When NbOsSb (space group F-43m, cubic) is calculated with MS2, the mean atomic volume is 19 Å³ per atom.
We ran OFR2 on the point defect H_i in Ti8GeSi7 (space group P-1, triclinic) and found that its binding energy Eb of one inserted H atom is -0.14 eV, its relaxation volume of one H interstitial is 1.0 Å^3 and its net cell magnetic moment change ΔM for one added H atom is 0.00 μ_B.
When (C4H10O2N)Cl·H2O (space group P1, triclinic) is calculated with r2SCAN+rVV10, the electron occupation of the 2p subshell per nitrogen atom is 3.9, the occupied N 2p band center relative to the valence band maximum is -6.82 eV, the electron occupation of the 3p subshell per chlorine atom is 5.7 and the occupied Cl 3p band center relative to the valence band maximum is -0.26 eV.
We ran DFT-r2SCAN on Zr5CuAl2 (space group Pbam, orthorhombic) and found that its interband ε2 at 3 eV is 14 and its interband ε2 at 5 eV is 7.0.
When Y2Cr3O12 (space group Fddd) is calculated with DFT-r2SCAN, the hole effective mass along b is 4.5 m_e, the effective hole mass parallel to a is 9.7 m_e and the hole effective mass along [001] is 17 m_e.
When the (001) facet of Cs2CrO4 (dicesium chromate) (space group Pnma, orthorhombic) (spin polarisation off) is calculated with DFT-r2SCAN, the surface ionization energy is 5.4 eV.
When LiBa2TiO6 (space group Fm-3m) is calculated with WC (remark: doubtful: a missing or small moment may come from starting with too little spin, or none), the magnetic moment per atom is 0.0 μB/atom.
When UIrGe (space group Pnma, orthorhombic) is calculated with DFT-r2SCAN, the principal EFG component Vzz at the Ge site is 6.61 ×10²¹ V/m², the quadrupole asymmetry parameter for germanium is 0.08, the unsigned quadrupole coupling constant (QCC) of Ge is 31.3 MHz and the frequency of the uppermost Ge NQR line is 5.22 MHz.
When Ag3InTiS4 (space group P-43m, cubic) is calculated with r2SCAN+rVV10, the unsigned quadrupole coupling constant (QCC) of S is 3.46 MHz and the frequency of the uppermost S NQR line is 1.73 MHz.
When Zr15N16 (space group P-6m2, hexagonal) is calculated with DFT-r2SCAN, the calculated Eg is 0.0 eV.
We ran DFT-r2SCAN on Mg8PtAu2 (space group C2/m, monoclinic) and found that its perceptual lightness L* is 89, its redness (a*) is -4, its CIELAB b* is 0.00 and its chroma (C*ab) is 4.
We ran rev-vdW-DF2 on HfV2SnS8 (space group P2/m, monoclinic) ((001)-layered antiferromagnetic order) (remark: doubtful: it includes the strain energy of another functional's geometry) and found that its total energy referenced to the ferromagnetically initialised calculation is 6.76 meV per V atom.